DFT results

[r2SCAN meta-GGA] NiGa [P6/mmm, #191]: ε2^inter(3 eV) = 9.7, ε2^inter(5 eV) = 11
[r2SCAN meta-GGA] SrMgRuGa2 [P4/mmm, #123]: bulk modulus B0 = 71 GPa
[GGA-PBEsol] Na3TaS2Se2 [Fmm2]: directional harmonic mean hole mass ⟨1/mh*⟩⁻¹ = 0.704 m_e, Hill-averaged shear modulus GH = 8.75 GPa, Young's modulus (Voigt–Reuss–Hill average) = 23.27 GPa, VRH Poisson's ratio = 0.330, isotropic aggregate VP = 2.901 km s⁻¹
[r2SCAN meta-GGA] CsBe4(BO3)3 [Pnma, #62], calculated at 300 K: phonon frequency below which 50% of the heat is carried for a grain size of 100 nm = 168 1/cm, phonon frequency below which 90% of the heat is carried for a grain size of 100 nm = 476 1/cm
[Boltzmann transport at a constant relaxation time (r2SCAN's bands fitted to HSE06's, with spin-orbit coupling)] Tl3InTe4 [I-42m, #121], temperature: 600, bands: hse06, doping: 20: constant-relaxation-time thermoelectric power for 10²⁰ electrons/cm³ at 600 K = -123 uV/K, electron m*_cond at n = 10²⁰ cm⁻³ and 600 K = 0.22 m_e, complexity factor Nv*K* at an electron doping level of 10²⁰ cm⁻³ and T = 600 K = 3.4, n-type PF_max (600 K, τ = 10 fs) = 19.6 μW/(cm K²), (S²σ)_max for electron doping along the highest-PF axis (CRTA, τ = 10 fs, T = 600 K) = 26.7 μW/(cm K²), thermoelectric power factor (PF) anisotropy ratio, best/worst axis, with electron doping optimized for the best axis (T = 600 K) = 1.6
[r2SCAN + spin-orbit coupling] AgPt2S4 [P2/m, #10] (remark: The undoped crystal's own electrons and holes change the coefficient by 10 μV/K or more up to 10¹⁸ per cm³ at 600 K and up to 10¹⁹ at 900 K, and the second set's often at heavier doping and lower temperature too. Those values, of which some even have their sign reversed, hang on the gap, and on giving electrons and holes the same relaxation time. r2SCAN usually makes a gap too narrow. HSE06 gives these bands a gap of 1.12 eV): intrinsic Seebeck coefficient at 300 K = -350 uV/K, intrinsic Seebeck coefficient at 600 K = -204 uV/K, intrinsic Seebeck coefficient at 900 K = -183 uV/K
[r2SCAN meta-GGA] Al2Mo2O7 [P-1, #2]: crystal density = 5.40 g/cm3, decomposition energy ΔEd (compound minus competing phases) = 79 meV/atom, cohesive energy = 6.06 eV per atom
[HSE06 hybrid DFT] wurtzite gallium nitride, substitutional scandium on the gallium site neighboring a native gallium interstitial (remark: Sc_Ga–Ga_i(+3) has rearranged away from the named sites; Sc_Ga–Ga_i(+1) has rearranged away from the named sites): (3+/+) thermodynamic transition level above the valence band edge = 2.50 eV, (3+/+) thermodynamic transition level below the conduction band edge = 0.69 eV
[r2SCAN meta-GGA] Gd2Pd2In [P4/mbm, #127]: V/N = 22.4 Å^3/atom
[HSE06 hybrid DFT] CsYGeS3 [P2_1/m, #11]: calculated band gap Eg = 1.74 eV
[r2SCAN meta-GGA] ZnAuAg3 [Cm, #8]: cell length a = 8.915 Å, cell parameter along the b axis = 12.49 Å, c lattice constant = 6.243 Å, crystal density = 11.65 g/cm3, avg. NN distance rNN = 2.752 Å, interaxial angle β in the conventional cell = 133.9 °
[r2SCAN meta-GGA] Pd6PtAu2 [C2/m, #12]: net spin moment = 0.24 μB per atom
[r2SCAN+rVV10] cobalt carbonate (CoCO3) [R-3c, #167]: second-order elastic constant C33 = 168 GPa, second-order elastic constant C44 = 57.9 GPa, second-order elastic constant C66 = 76.0 GPa
[r2SCAN meta-GGA] HfRh2P2 [P-3m1, #164]: DOS at EF with SOC = 0.41 per eV per atom, atomization energy per atom with SOC = 5.71 eV per atom
[r2SCAN+rVV10] Cs2KP [P6_3/mmc, #194]: electron DOS effective mass = 0.23 m_e, 300 K effective density of conduction-band states NC = 2.8e+18 cm^-3, ΔE to next CB = 1.38 eV, mh* = 2.3 m_e, hole DOS mass mdh = 4.4 m_e, effective DOS Nv (T = 300 K) = 2.3e+20 cm^-3
[M08-SO] Cd5S2Se2Te [Imm2, #44]: calculated band gap Eg = 2.79 eV
[r2SCAN meta-GGA] CdZn3W4O16 [P2, #3]: V/N = 11.4 Å^3/atom
[r2SCAN+rVV10] GaTe monolayer/NbS2 interface: energy per unit area to separate the interface into unrelaxed slabs = 0.292 J/m², interface distance d = 3.386 Å, WF of the contact = 6.292 eV, vacuum level change (sheet-covered minus bare surface) = -1.070 eV
[r2SCAN+rVV10 and r2SCAN] Ba2GaSbS5 [Pnma, #62]: Frohlich constant for electrons = 1.70, Eb (electron polaron) = 51 meV, averaged LO-phonon energy ELO = 29 meV
[DFT-LDA] Mg2LaTaO6 [C2/m, #12]: formation energy from the elements = -3.20 eV per atom
[r2SCAN meta-GGA] Sc2ZrZn5 [I4/mmm, #139]: ⟨q_Bader⟩(Sc) = 1.39 e, ⟨q_Bader⟩(Zr) = 1.27 e, ⟨q_Bader⟩(Zn) = -0.81 e
[r2SCAN+rVV10] FeNi(101) deposited on Y6WO12(10-11): closest atomic contact across the interface = 1.96 Å, interface dipole (ID) = 1.33 eV
[vdW-DF2] Ta2Re4W [C2/m]: V/N = 16.9 Å^3/atom
[r2SCAN+rVV10] PbHgO [P4/nmm, #129]: ⟨V_Bader⟩(Pb) = 23.4 Å3, ⟨V_Bader⟩(Hg) = 31.2 Å3, ⟨V_Bader⟩(O) = 13.6 Å3
[HSE06 hybrid DFT] BaCdCu [P-6m2, #187]: second-order elastic constant C13 = 19.44 GPa, second-order elastic constant C33 = 32.06 GPa, second-order elastic constant C44 = 9.24 GPa, VRH Poisson's ratio = 0.403, isotropic aggregate VP = 2.522 km s⁻¹, polycrystalline shear wave velocity = 1.016 km s⁻¹
[HSE06 with r2SCAN's spin-orbit shift] HfS3 on HfS2: calculated band gap Eg of the bottom layer = 2.007 eV, calculated band gap Eg of the top layer = 1.937 eV
[r2SCAN meta-GGA] SrZrCu4Al2 [P-6m2, #187] (remark: metallic, and in good metals electrons carry most of the heat): bulk-to-shear modulus ratio = 1.78, longitudinal acoustic velocity = 4.86 km s⁻¹, transverse wave speed cT = 2.75 km s⁻¹, average elastic wave velocity vm = 3.06 km s⁻¹, Debye temp. = 349 K, minimum lattice contribution to the thermal conductivity = 0.84 W m⁻¹ K⁻¹
[r2SCAN+U] Sr4Fe4O11 [Cmmm, #65], calculated at 600 K: lattice thermal conductivity κL in the a direction = 2.0 W m⁻¹ K⁻¹, κL,b = 2.0 W m⁻¹ K⁻¹, LTC along the c-axis = 2.1 W m⁻¹ K⁻¹
[MACE-MPA-0 (machine-learned potential)] CdSbS2Br [C2/m, #12]: formation energy from the elements = -0.57 eV per atom
[MACE-MPA-0 (machine-learned potential)] In3GaN3Sb [Amm2, #38]: formation energy from the elements = 0.15 eV per atom
[r2SCAN+U] Na2CaVO(PO4)2 [Pnma], at 300 K: median MFP of heat-carrying phonons = 14 nm, thermal-conductivity-weighted median phonon group velocity = 3.6 km s⁻¹, τ_median of heat-conducting phonons = 3.7 ps
[r2SCAN meta-GGA] Pd5Si2F2 [P2_1, #4]: formation energy from the elements = -1.26 eV per atom